CaFe2P2 (space group I4/mmm, No. 139) was studied in r2SCAN, where its magnetic moment equals 0.00 μB per formula unit.

Ti3In2C2 (space group P-3m1, No. 164) was studied in r2SCAN, where its magnetic moment equals 0.00 μB per formula unit.

Within r2SCAN, D019 MoCo3 (space group P63/mmc) (remark: other calculations of this phase find no net moment) is found to have a magnetic moment of 1.91 μB per formula unit.

Ga8C (space group P6_3/mmc, No. 194) was studied in r2SCAN, where its magnetic moment equals 0.00 μB per formula unit.